DFT results

W₄₅Al₂₅Hf₁₅Si₁₅ metallic glass / r2SCAN (remark: a learned potential made the glass; some cells are partly ordered) / vibrational entropy at 300 K 3.79 k_B per atom / zero-point energy 37.4 meV/atom
rhombohedral Ti₃Y₅N₈ (space group #166), +1.6% uniaxial strain along [1-100] / PBEsol+DMFT / electronic heat capacity coefficient γ 13.68 mJ/(mol K²)
tetragonal Ag₂PtPd₉ (space group #123) / r2SCAN / energy above hull 17 meV/atom / cohesive energy 4.05 eV/atom / states at Fermi level 1.14 per eV per atom / unenhanced Sommerfeld coefficient 32.4 mJ/(mol K²) / density 12.37 g/cm³ / formation energy with spin-orbit coupling -0.021 eV/atom
orthorhombic GaZnIrCa (space group #36) / r2SCAN / energy above hull 44 meV/atom / cohesive energy 3.91 eV/atom / states at Fermi level 0.51 per eV per atom / unenhanced Sommerfeld coefficient 4.84 mJ/(mol K²) / density 7.98 g/cm³ / formation energy with spin-orbit coupling -0.519 eV/atom
Cu3NbSe2S2 (space group Cmm2) / r2SCAN / vibrational entropy (50 K) 31.2 J/(mol K) / vibrational entropy (100 K) 92.0 J/(mol K) / vibrational entropy (200 K) 192.8 J/(mol K) / vibrational entropy (298 K) 263.2 J/(mol K) / vibrational entropy (600 K) 396.8 J/(mol K) / vibrational entropy (1000 K) 496.8 J/(mol K)
triclinic CuRb₄Si₂O₇ (space group #2) / r2SCAN / isochoric heat capacity (50 K) 94 J/(mol K) / isochoric heat capacity (100 K) 160 J/(mol K) / isochoric heat capacity (200 K) 230 J/(mol K) / isochoric heat capacity (298 K) 269 J/(mol K) / isochoric heat capacity (600 K) 319 J/(mol K) / isochoric heat capacity (1000 K) 337 J/(mol K)
triclinic Pt₂NiCu (space group #2) / PBEsol+DMFT / electronic heat capacity coefficient γ 20.720 mJ/(mol K²)
Zr3CoRu2 (space group P4/mmm) / r2SCAN / energy above hull 9 meV/atom / cohesive energy 6.31 eV/atom / states at Fermi level 0.45 per eV per atom / unenhanced Sommerfeld coefficient 6.30 mJ/(mol K²) / density 8.66 g/cm³
tetragonal AlMo (space group #129) / PBEsol+DMFT / electronic heat capacity coefficient γ 2.398 mJ/(mol K²)
tetragonal AlVHf₂ (space group #123) / r2SCAN / energy above hull 25 meV/atom / cohesive energy 5.49 eV/atom / states at Fermi level 0.46 per eV per atom / unenhanced Sommerfeld coefficient 4.36 mJ/(mol K²) / density 9.72 g/cm³ / formation energy with spin-orbit coupling -0.246 eV/atom
orthorhombic V₃SiC (space group #62) / r2SCAN / energy above hull 0.0 meV/atom / cohesive energy 5.92 eV/atom / states at Fermi level 0.51 per eV per atom / unenhanced Sommerfeld coefficient 6.05 mJ/(mol K²) / density 5.63 g/cm³
tetragonal AuCoTaMg (space group #99), on the lattice of MgTaPtAu / PBEsol+DMFT / electronic heat capacity coefficient γ 8.236 mJ/(mol K²)
amorphous Sn62Al38 oxide / r²SCAN+rVV10 (remark: a learned potential made the glass) / vibrational entropy at 300 K 2.06 k_B per atom / zero-point energy 76.7 meV/atom
tetragonal Al₂Rh₃Zr (space group #123) / r2SCAN / energy above hull 52 meV/atom / cohesive energy 5.90 eV/atom / states at Fermi level 0.42 per eV per atom / unenhanced Sommerfeld coefficient 5.88 mJ/(mol K²) / density 8.59 g/cm³
Y3Fe6Al2 (space group Im-3m) / r2SCAN / energy above hull 78 meV/atom / cohesive energy 4.43 eV/atom / states at Fermi level 0.64 per eV per atom / unenhanced Sommerfeld coefficient 16.5 mJ/(mol K²) / density 5.83 g/cm³
CuZn2InSe4 (space group I-42m) / r2SCAN / vibrational entropy (50 K) 43.2 J/(mol K) / vibrational entropy (100 K) 116.0 J/(mol K) / vibrational entropy (200 K) 228.0 J/(mol K) / vibrational entropy (298 K) 302.4 J/(mol K) / vibrational entropy (600 K) 437.6 J/(mol K) / vibrational entropy (1000 K) 539.2 J/(mol K)
tetragonal Zn₂PdIr₂FeTi₂ (space group #115) / PBEsol+DMFT / electronic heat capacity coefficient γ 4.160 mJ/(mol K²)
tetragonal MnCaGe (space group #129) / r2SCAN / isochoric heat capacity (50 K) 18.9 J/(mol K) / isochoric heat capacity (100 K) 48.3 J/(mol K) / isochoric heat capacity (200 K) 66.3 J/(mol K) / isochoric heat capacity (298 K) 70.8 J/(mol K) / isochoric heat capacity (600 K) 73.8 J/(mol K) / isochoric heat capacity (1000 K) 74.4 J/(mol K)
monoclinic AlZnAuTi (space group #10) / PBEsol+DMFT / electronic heat capacity coefficient γ 6.108 mJ/(mol K²)
orthorhombic InRh₂Y₂ (space group #71) / r2SCAN / energy above hull 9 meV/atom / cohesive energy 5.15 eV/atom / states at Fermi level 0.56 per eV per atom / unenhanced Sommerfeld coefficient 6.65 mJ/(mol K²) / density 7.79 g/cm³
CuAsSe (space group Pbcn) / r2SCAN / vibrational entropy (50 K) 14.1 J/(mol K) / vibrational entropy (100 K) 40.2 J/(mol K) / vibrational entropy (200 K) 81.6 J/(mol K) / vibrational entropy (298 K) 109.2 J/(mol K) / vibrational entropy (600 K) 160.2 J/(mol K) / vibrational entropy (1000 K) 198.0 J/(mol K)
orthorhombic Al₂Fe₃ (space group #43), -0.8% biaxial strain in the (010) plane / PBEsol+DMFT / electronic heat capacity coefficient γ 56.85 mJ/(mol K²)
NbRu3Ga2 (space group P4/mmm) / r2SCAN / energy above hull 78 meV/atom / cohesive energy 5.60 eV/atom / states at Fermi level 0.31 per eV per atom / unenhanced Sommerfeld coefficient 4.44 mJ/(mol K²) / density 10.35 g/cm³
rhombohedral In₂Mg₃Li₃ (space group #160) / r2SCAN / energy above hull 0.0 meV/atom / cohesive energy 2.10 eV/atom / states at Fermi level 0.21 per eV per atom / unenhanced Sommerfeld coefficient 4.00 mJ/(mol K²) / density 3.35 g/cm³